## Sr3PtTi2O9 [P-3c1]
HSE06 results
calculated least direct gap: 3.45 eV
calculated band gap with spin-orbit coupling: 3.31 eV

## Y8C3N [#166]
Meep, on r²SCAN+rVV10 results
wire-grid extinction ratio at 365 nm: 16.0 dB
wire-grid transmittance at 365 nm: 67 %

## CaTi2O5 [#5], electrons in the conduction band
HSE06 + SOC results
Seebeck coefficient at 600 K (doping 1e+18 per cm³): -615 μV/K
Seebeck coefficient at 600 K (doping 1e+19 per cm³): -417 μV/K
Seebeck coefficient at 600 K (doping 1e+20 per cm³): -226 μV/K
Seebeck coefficient at 600 K (doping 1e+21 per cm³): -78 μV/K

## MnHf3Se8 [R-3m]
r²SCAN+rVV10 results
bulk modulus: 33 GPa